Compound, Space group, Case, Method, Remark, Result
NbON, "C2/m, #12", -, r2SCAN meta-GGA, -, C11 312 GPa; C12 161 GPa; C13 142 GPa; C22 365 GPa; C23 104 GPa; C33 376 GPa
Ga2PdMg, "Cmcm, #63", -, r2SCAN meta-GGA, -, C11 131 GPa; C12 67.4 GPa; C13 95.6 GPa; C22 151 GPa; C23 71.3 GPa; C33 103 GPa
Mg5Zn, Amm2, -, r2SCAN meta-GGA, -, "Zn 3d electron count per atom (filled states) 10; zinc 3d band centre (filled states only, Fermi level at zero) -7.47 eV"
BaFeN2, C2/c, -, r2SCAN meta-GGA, -, average phonon frequency of the Ba atoms 84 cm^-1; average phonon frequency of the Fe atoms 284 cm^-1; average phonon frequency of the N atoms 420 cm^-1
Sr3BN3, "P63/m, #176", -, HSE06 hybrid DFT, -, net magnetic moment μ 0.00 Bohr magnetons per atom
Ir3CoY2Si4, "P-4m2, #115", -, r2SCAN meta-GGA, -, bulk resistivity times mean free path along the axis where the product is largest 37.1 ×10⁻¹⁶ Ω m²
Ag3NiMg4, "P4/mmm, #123", -, r2SCAN meta-GGA, -, bulk resistivity times mean free path along the axis where the product is largest 11.5 ×10⁻¹⁶ Ω m²
Pt4PdY, "P-6m2, #187", -, r2SCAN meta-GGA, -, L* value 83; CIELAB a* 0.00; b* value 3; chroma C* 3
amorphous 86SiO2-14GeO2 (mol%), -, -, r2SCAN+rVV10, a learned potential made the glass, high-frequency dielectric constant ε∞ 2.25; static dielectric constant ε0 4.15
CuYS2, "P3m1, #156", fixed YCuSe2 cell, HSE06 hybrid DFT, -, lowest optical phonon frequency at Γ (imaginary shown as negative) -46.24 cm^-1
TiLaAsO2, "Cmcm, #63", evaluated at temperature T = 300 K, r2SCAN meta-GGA, "metallic, and in good metals electrons carry most of the heat; the lattice part leaves out scattering by electrons, so may be too high", intragranular κ_lat along the a axis (grain size 100 nm) 5.7 W/m-K; κL along b in a single 100 nm grain 4.3 W/m-K; lattice thermal conductivity along the c axis within a single 100 nm grain 5.0 W/m-K
GaAl4P3Se3, "Pmm2, #25", -, GW (G0W0@HSE06), "doubtful: the k-points may have missed a band edge, or a crossing of bands", calculated band gap 2.28 eV
Ba2ScO4, I4/mmm, -, AM05, -, DOS within ~0.2 eV of EF 1.181 states/eV per atom
LaBr3(10-10) grown on tetragonal BaTiO3(210), -, -, r2SCAN+rVV10 with HSE06 band edges, -, hole barrier from LaBr3 into BaTiO3 0.773 eV; electron barrier from BaTiO3 into LaBr3 1.89 eV
SmN, "Fm-3m, #225", -, HSE06 hybrid DFT, -, intrinsic Seebeck coefficient at 600 K with DOS scattering -472 uV/K; intrinsic Seebeck coefficient at 900 K with DOS scattering -346 uV/K
AlCu2Co2Y, "Cmmm, #65", "double counting: fixed, bands: pbesol, kelvin: 600", PBEsol+DMFT at 600 K with a fixed double counting, -, "smaller of the magnetic-ion shares of the valence and conduction band edge states in DMFT, taken as 0 when no gap exists or a wide band sets it 0.00 %"
Hg2SrCs3F9, "P-3m1, #164", -, r2SCAN shifted to the HSE06 gap, -, "E_onset (direct absorption, α = 1/μm) 4.21 eV; calculated absorption onset relative to the band gap 0.21 eV; E_onset (direct absorption, α = 10/μm) 5.92 eV; 589 nm absorption coefficient due to k-conserving transitions 0.00 per μm; photovoltaic efficiency limit of a 0.5 μm film from direct optical transitions 0.0 %"
FrHS2O6F2, "C2/c, #15", -, r2SCAN shifted to the HSE06 gap, -, "refractive index at 589 nm for light polarized along b 1.50; refractive index at 589 nm for light polarized almost perpendicular to the bc plane 1.50; refractive index (589 nm, 6° from c) 1.54"
Sn2Sr3O7, "I4/mmm, #139", -, r2SCAN meta-GGA, -, Sn 5s electron count per atom (filled states) 0.6; normalized first moment of the occupied Sn 5s projected density of states about the VBM -6.62 eV; Sn 5p electron count per atom (filled states) 0.9; normalized first moment of the occupied Sn 5p projected density of states about the VBM -3.78 eV; O 2p electron count per atom (filled states) 5.2; normalized first moment of the occupied O 2p projected density of states about the VBM -1.71 eV
Zn20Ru2Y, "Fd-3m, #227", -, r2SCAN meta-GGA, -, Y 4d PDOS at EF (states/eV/Y atom) 0.69; Ru 4d PDOS at EF (states/eV/Ru atom) 0.60; Zn 3d PDOS at EF (states/eV/Zn atom) 0.008
CuPdPtFe, "F-43m, #216", -, HSE06 hybrid DFT, -, net magnetic moment μ 1.03 Bohr magnetons per atom
ScInS2, R3m, -, r2SCAN meta-GGA, -, Sc 3d electron count per atom (filled states) 1.6; In 5s electron count per atom (filled states) 1.7; normalized first moment of the occupied In 5s projected density of states about the VBM -3.62 eV; In 5p electron count per atom (filled states) 1.0; S 3p electron count per atom (filled states) 4.8; normalized first moment of the occupied S 3p projected density of states about the VBM -3.20 eV
Bi4PtRh3, "P2/m, #10", -, r2SCAN meta-GGA, -, bulk resistivity times mean free path along the axis where the product is largest 13.2 ×10⁻¹⁶ Ω m²
InSr4P, "P4/mmm, #123", -, r2SCAN meta-GGA, -, volume per atom 38.2 Å³/atom